Task: estimate the r2SCAN+U result for the (0001) face of GaMoF6 (R-3, #148) (terminated by half a layer of Ga, with 3 F beneath, from the bulk band edges).
Answer: surface electron affinity (EA) 3.19 eV

Q: What does r²SCAN give for ScNbNi2Sn2 (R3m, #160)?
A: The energy above the ground-state hull is 0.0 meV/atom, the cohesive energy (E_coh) is 4.96 eV atom⁻¹, the ρ is 7.48 g cm⁻³ and the formation energy with SOC is -0.579 eV atom⁻¹.

Q: What does HSE06 give for Ta5Ru (Cmmm, #65)?
A: The formation energy is -0.25 eV atom⁻¹.

Task: estimate the r2SCAN with HSE06 band edges result for interstitial O in GeSi2O6 (C2/c).
Answer: number of unpaired spins in charge state +1 1, number of unpaired spins in charge state 0 0.00, number of unpaired spins in charge state -1 1 and number of unpaired spins in charge state -2 0.00

Q: What does r²SCAN give for Hg5S4Se (Cm)?
A: The frequency of the lowest Γ-point optical mode (negative values denote imaginary frequencies) is 18.38 cm-1.

Q: What does r²SCAN give for Y6Ni2Ru (Immm, #71)?
A: The interstitial electron count per f.u. is 0.53.

Task: estimate the r2SCAN+U result for Ba5Mn3O12F (P63/m).
Answer: ab-plane effective electron mass 19 m₀ and c-axis electron effective mass 8.3 m₀

Task: estimate the SevenNet-l3i5 (machine-learned potential) result for a neutral Ce-on-Al antisite (4-fold site) in CePtAl4Ge2 (R-3m, #166) (32-atom cell, from the pure elements).
Answer: E_f 0.95 eV

Task: estimate the PBEsol+DMFT result for Ti6In2N (P-3m1, #164).
Answer: largest lasting magnetic moment of any d shell in the paramagnetic regime 0.309 μB, max. d-shell μ_inst 1.657 μB and mass enhancement m*/m 1.381

Task: estimate the r2SCAN+SOC result for FePtCu2 (P4mm).
Answer: net spin moment 0.82 μB per atom

Q: What does r2SCAN+rVV10 give for TmCoCl (P-3m1)?
A: The ρ is 6.91 g cm⁻³, the decomposition energy (negative if stable) is -33 meV/atom and the DOS(EF) is 0.20 per eV per atom.

Task: estimate the r²SCAN result for Na5Eu4Si4O16F (I-4, #82).
Answer: bulk modulus B0 104 GPa

Task: estimate the PBEsol result for Mn4CP (I422, #97).
Answer: net spin moment 0.46 μB per atom

Task: estimate the r²SCAN result for EuAgTiO4 (Pbcm).
Answer: mean atoms-in-molecules (AIM) charge on Ag 0.67 e, mean atoms-in-molecules (AIM) charge on Eu 2.06 e, mean atoms-in-molecules (AIM) charge on Ti 2.29 e and mean atoms-in-molecules (AIM) charge on O -1.26 e

Q: What does r²SCAN give for Ba3Y2O5F2 (I4/mmm)?
A: The bulk modulus B0 is 92 GPa.

Q: What does r²SCAN give for Rh2Sn (Pnma)?
A: The N_4d(EF) of Rh in states/(eV·Rh atom) is 0.73, the N_5s(EF) of Sn in states/(eV·Sn atom) is 0.034 and the N_5p(EF) of Sn in states/(eV·Sn atom) is 0.10.